When CuAuSb$_4$ (space group P2$_1$/c, #14) is calculated with r2SCAN, the formation energy from the elements is 0.02 eV per atom. We ran AM05 on AuAgBr$_6$ (space group P312, #149) (remark: doubtful: it includes the strain energy of another functional's geometry) and found that its formation energy from the elements is -0.08 eV per atom. When LiCeCd$_6$ (space group P4/mmm, #123) is calculated with r2SCAN, the formation energy from the elements is -0.23 eV per atom. We ran r2SCAN+rVV10 on calcite-type aluminum orthoborate (space group R$\bar{3}$c, #167) and found that its formation energy from the elements is -3.01 eV per atom. We ran r2SCAN+rVV10 on Ca2Ga2O5 (space group Ima2) and found that its formation energy from the elements is -2.69 eV per atom. When Zr2RuSi2 (space group P4/mbm) is calculated with r2SCAN, the formation energy from the elements is -0.96 eV per atom. When Nb2Pt (space group I4/mcm) is calculated with PBEsol, the formation energy from the elements is -0.40 eV per atom. When KCa3N12 (space group P6/mmm) is calculated with PBEsol, the formation energy from the elements is -0.42 eV per atom. We ran r2SCAN on MnFeIr$_6$ (space group P4/mmm, #123) and found that its formation energy from the elements is -0.16 eV per atom. When Ba$_2$O$_2$Te (space group C2/m, #12) is calculated with HSE06, the formation energy from the elements is -1.87 eV per atom. We ran PET-MAD-S 1.6 (machine-learned potential) on In5AlAs6 (space group Pm) and found that its formation energy from the elements is -0.41 eV per atom. When FeSi$_{17}$N$_{24}$ (space group Pm, #6) is calculated with r2SCAN, the formation energy from the elements is -1.17 eV per atom. When V2SiP2S2 (space group P-6m2) is calculated with r2SCAN, the formation energy from the elements is -0.38 eV per atom. We ran r2SCAN on TbAuGe (space group P6$_3$mc, #186) and found that its formation energy from the elements is -0.94 eV per atom. We ran MS1 on InAl$_2$P$_2$Sb (space group Cm, #8) (remark: doubtful: it includes the strain energy of another functional's geometry) and found that its formation energy from the elements is -0.41 eV per atom. When ZnSiO$_3$ (zinc metasilicate) (space group R3c, #161) is calculated with PBEsol+D3 (remark: doubtful: it includes the strain energy of another functional's geometry), the formation energy from the elements is -2.19 eV per atom. As measured, ZnSiO3 (phase not stated) has a formation enthalpy of -1260 kJ/mol (298 K). When CaTiPb$_2$O$_6$ (space group F$\bar{4}$3m, #216) is calculated with LDA (remark: doubtful: it includes the strain energy of another functional's geometry), the formation energy from the elements is -2.21 eV per atom. When WTeSe (space group C2/m, #12) is calculated with r2SCAN+rVV10, the formation energy from the elements is -0.35 eV per atom. We ran SevenNet-l3i5 (machine-learned potential) on PbNb$_2$O$_6$ (lead metaniobate) (space group C2/m, #12) and found that its formation energy from the elements is -2.29 eV per atom. We ran SCAN on TaNbAsP (space group Pmm2, #25) (remark: doubtful: it includes the strain energy of another functional's geometry) and found that its formation energy from the elements is -0.81 eV per atom. When HfTeH$_2$ (space group R$\bar{3}$m, #166) is calculated with TM (remark: doubtful: it includes the strain energy of another functional's geometry), the formation energy from the elements is -0.62 eV per atom. We ran HSE06 on Ba$_3$SrSn$_2$Te$_6$ (space group P1, #1) and found that its formation energy from the elements is -1.40 eV per atom. When A15 Mo$_3$Ir is calculated with r2SCAN, the formation energy from the elements is -0.10 eV per atom. When Ca$_2$HfTiO$_6$ (space group I4/m, #87) is calculated with SevenNet-0 (machine-learned potential), the formation energy from the elements is -3.27 eV per atom.